Computed values

formula & symmetry & method & result \\
\hline
SrAl2S4 & I422 & DFT-PBEsol & unit cell volume 318.8 Å³; number of atoms in the cell 14; volume per atom 22.77 Å³ \\
ClCs$_{3}$F$_{5}$Rh & Cm & DFT-PBEsol & unit cell volume (Z = 2) 538.3 Å³; volume per atom 26.92 Å³ \\
I$_{4}$Li$_{3}$Na & R-3m & r²SCAN+rVV10 & unit cell volume (hexagonal axes) 673.2 Å³; number of atoms in the cell 24 \\
BaN$_{4}$SrTi$_{2}$ & P4mm & DFT (r2SCAN) & unit cell volume 122.1 Å³; number of atoms in the cell 8; volume per atom 15.26 Å³ \\
O$_{6}$TeY$_{2}$ & P4$_{2}$/mnm & DFT (r2SCAN) & unit cell volume 245.3 Å³; number of formula units Z 2 \\
CuNbTi & P4/nmm & DFT (r2SCAN) & unit cell volume 92.64 Å³; number of formula units Z 2; volume per atom 15.44 Å³ \\
F$_{6}$FeLiNa$_{2}$ & Fm-3m & hybrid DFT (HSE06) & unit cell volume 471.6 Å³; number of atoms in the cell 40 \\
MgMnNb$_{6}$ & Pm-3 & rMS-RPBEl & unit cell volume (8 atoms) 136.8 Å³ \\
AgCu$_{4}$Dy & F-43m & DFT-PBEsol & unit cell volume 345.6 Å³; number of formula units Z 4 \\
Cu$_{2}$InO$_{4}$Sc & P-3m1 & r²SCAN+D3(BJ) & unit cell volume 104.4 Å³; number of formula units Z 1; volume per atom 13.04 Å³ \\
orthorhombic W-Cr-Re-Sn compound W4Cr3ReSn4 & Amm2 & DFT-PBEsol & unit cell volume 410.8 Å³; number of formula units Z 2 \\
Al$_{2}$O$_{6}$Ru & P321 & DFT (r2SCAN) & unit cell volume 681.1 Å³; number of atoms in the cell 72 \\
C$_{26}$H$_{12}$Te$_{8}$ & P-1 & rVV10 & unit cell volume 1468 Å³; number of formula units Z 2 \\
cubic CaF$_{3}$Rb & - & DFT (r2SCAN) & unit cell volume (Z = 1) 88.10 Å³; volume per atom 17.62 Å³ \\
CdIn$_{3}$Rh$_{2}$ & Fmmm & PET-MAD-S 1.6 (machine-learned potential) & unit cell volume (24 atoms) 505.3 Å³ \\
FH$_{6}$PSi & R3m & rev-vdW-DF2 & unit cell volume (hexagonal axes, Z = 3) 386.8 Å³; volume per atom 14.33 Å³ \\
GeNi$_{4}$Sn & P-6m2 & PET-OMAD-S (machine-learned potential) & unit cell volume 74.85 Å³; number of formula units Z 1; volume per atom 12.47 Å³ \\
Mn$_{4}$Ru$_{2}$Te$_{2}$Tl & I4/mmm & DFT (r2SCAN) & unit cell volume (Z = 2) 367.7 Å³ \\
Li18Si7Ge & P3m1 & PET-OMat-S (machine-learned potential) & unit cell volume 389.0 Å³; number of atoms in the cell 26 \\
LaMgTiN3 & Cmcm & DFT (r2SCAN) & unit cell volume (24 atoms) 307.0 Å³ \\
Fe3Sb2 & C2/m & r²SCAN+rVV10 & unit cell volume (80 atoms) 1546 Å³ \\
Co$_{2}$SiZn & P4/mmm & DFT (r2SCAN) & unit cell volume (4 atoms) 43.56 Å³; volume per atom 10.89 Å³ \\
MgO$_{5}$V$_{2}$ & Cmcm & r²SCAN+U+rVV10 & unit cell volume (Z = 4) 400.3 Å³; volume per atom 12.51 Å³ \\
Y3Ni6Zn2 & Im-3m & r²SCAN+rVV10 & unit cell volume 681.6 Å³; number of atoms in the cell 44 \\
Ca2Ni3AlGe4 & P-4m2 & DFT (r2SCAN) & unit cell volume (Z = 1) 167.3 Å³; volume per atom 16.73 Å³ \\
Mg2Ni8ZnAu & P-4m2 & N12 & unit cell volume (12 atoms) 148.0 Å³ \\
HoIrIn & P-62m & DFT (r2SCAN) & unit cell volume (Z = 3) 188.1 Å³; volume per atom 20.90 Å³ \\
AsCd$_{3}$Cr$_{8}$InS$_{15}$ & Pm & DFT (r2SCAN) & unit cell volume (28 atoms) 549.6 Å³; volume per atom 19.63 Å³ \\
ZnCd2Sn3O6 & Cm & SevenNet-l3i5+D3(BJ) (machine-learned potential) & unit cell volume 434.2 Å³; number of atoms in the cell 24; volume per atom 18.09 Å³ \\
Mo$_{2}$O$_{12}$Y$_{5}$ & C2/m & DFT (r2SCAN) & unit cell volume (38 atoms) 500.1 Å³; volume per atom 13.16 Å³ \\
Al$_{2}$AsInP$_{2}$ & I-4m2 & GFN1-xTB (tight binding) & unit cell volume (Z = 2) 274.5 Å³ \\
AgGa5S8 & P-42m & hybrid DFT (HSE06) & unit cell volume 310.2 Å³; number of formula units Z 1 \\